- Sr2MnPdO6 in No. 166: r²SCAN+U d_NN(Mn–O) 1.88 Å, d_NN(Pd–O) 1.98 Å, d_NN(Sr–O) 2.71 Å
- BaMg2PtZn in I4mm: r²SCAN d_NN(Pt–Zn) 2.62 Å, d_NN(Mg–Pt) 2.73 Å, d_NN(Ba–Zn) 3.42 Å
- Pu(TeO3)2 in No. 14: r²SCAN d_NN(Te–O) 1.87 Å, d_NN(Pu–O) 2.22 Å
- AgIn5Ga4 in No. 123: r²SCAN d_NN(Ag–In) 3.04 Å, d_NN(In–Ga) 3.12 Å
- PdPt9Sn2 in No. 123: r²SCAN d_NN(Pt–Sn) 2.79 Å, d_NN(Pd–Pt) 2.80 Å, d_NN(Pt–Pt) 2.80 Å
- CoPO4 in No. 33: r²SCAN+U d_NN(P–O) 1.53 Å, d_NN(Co–O) 1.83 Å
- C28H18N6O10Zn2 in No. 2: r²SCAN+rVV10 d_NN(C–H) 1.08 Å, d_NN(C–O) 1.23 Å, d_NN(C–N) 1.31 Å, d_NN(C–C) 1.38 Å, d_NN(Zn–O) 1.96 Å
- ZnRuSbO6 in No. 102: r²SCAN d_NN(Ru–O) 1.94 Å, d_NN(Sb–O) 1.98 Å, d_NN(Zn–O) 2.05 Å
- SrCaCuO2Cl2 in No. 107: r²SCAN d_NN(Cu–O) 1.95 Å, d_NN(Ca–O) 2.46 Å, d_NN(Sr–O) 2.62 Å, d_NN(Cu–Cl) 2.73 Å
- Y2TaNbSi2 in No. 115: r²SCAN d_NN(Nb–Si) 2.72 Å, d_NN(Ta–Si) 2.72 Å, d_NN(Y–Si) 2.97 Å
- KMg4As3 in No. 166: r²SCAN+rVV10 d_NN(Mg–As) 2.55 Å, d_NN(K–As) 3.41 Å
- Fe2CoPdPt4 in No. 99: r²SCAN d_NN(Co–Pt) 2.61 Å, d_NN(Fe–Pt) 2.64 Å, d_NN(Pd–Pd) 2.72 Å